First-principles data

| Formula | Space group | Theory | Remark | Result |
|---|---|---|---|---|
| LaCoCuSi2 | I-4m2 | r²SCAN | - | magnetic moment 1.49 μB/formula unit |
| PbLuAgF6 | P-6 | HSE06 | - | total spin moment per formula unit 0.00 μB |
| ErMnIr4 | F-43m | HSE06 | not the ground state | net moment 7.99 μB/formula unit |
| V4FeS8 | F-43m | HSE06 | - | net moment 6.00 μB/formula unit |
| Cs2InBTe5 | Cc | r²SCAN+rVV10 | - | magnetic moment 0.00 μB/formula unit |
| ZrIrBe | Pnma | r²SCAN | - | total magnetic moment 0.00 μB per formula unit |
| WV2O6 | P4_2/mnm | PBEsol | other calculations of this phase find no net moment | total spin moment 3.53 μB per formula unit |
| TcGa2Ge | Pmn2_1 | r²SCAN | - | magnetic moment 0.00 μB per formula unit |
| Hf2FeNi9 | P4/mmm | PBEsol | - | total magnetic moment 4.86 μB/formula unit |
| La7Co2Ag2 | Imm2 | r²SCAN | - | total magnetic moment 0.00 μB/formula unit |
| LiAlO2 | Ia-3d | r²SCAN | - | magnetic moment 0.00 μB/formula unit |
| ThW2SiC | Cmcm | r²SCAN | - | magnetic moment per formula unit 0.00 μB |
| Na2YO(PO4) | P4/nmm | r²SCAN | - | magnetic moment per formula unit 0.00 μB |
| ZrCuPS | Pnma | r²SCAN | - | total spin moment 0.00 μB/formula unit |
| EuAuBi | P6_3/mmc | OFR2 | another spin order may be lower | total spin moment 6.96 μB/formula unit |
| orthorhombic NdCoO3 | - | PBE | 4f moments left out | net magnetic moment 0.00 μB per formula unit |
| Ta2Ni4Pt | C2/m | r²SCAN | - | total magnetic moment 0.00 μB/formula unit |
| Ti4Fe2O | Fd-3m | r²SCAN | - | total magnetic moment 1.42 μB/formula unit |
| OsSbP | P21/c | r²SCAN+rVV10 | - | net moment per formula unit 0.00 μB |
| Hf3Ta2W2B6C4 | P-6m2 | r²SCAN | - | total magnetic moment per formula unit 0.00 μB |
| BeTiN2 | P3m1 | r²SCAN | - | net moment 0.00 μB/formula unit |
| MgTa2N4 | P4_122 | HSEsol | - | net moment 0.00 μB per formula unit |
| Bi8Ga14ZrRuO36 | P2 | r²SCANh | - | net moment 0.00 μB per formula unit |
| CoMnS2 | R-3m | r²SCAN | - | total spin moment 0.00 μB per formula unit |
| BeIn4Se7 | C2 | r²SCAN | - | net moment 0.00 μB/formula unit |
| Au2CrInO4 | C2/m | PBEsol+U | not the ground state | total magnetic moment 0.00 μB/formula unit |
| LiFe3C | Pm-3m | r²SCAN | - | net magnetic moment per formula unit 7.82 μB |
| BiRhRuO6 | P2_1/c | r²SCAN+rVV10 | the magnetic order is undecided | net magnetic moment per formula unit 0.53 μB |
| MnN | P6_3mc | PBEsol | other calculations of this phase find no net moment | magnetic moment 1.30 μB/formula unit |
| TaON | Pca2_1 | r²SCAN | - | net magnetic moment 0.00 μB per formula unit |
| TiAu2 | I4/mmm | r²SCAN | - | magnetic moment per formula unit 0.00 μB |
| Mn2CoAs3 | R-3m | r²SCAN | - | magnetic moment per formula unit 8.23 μB |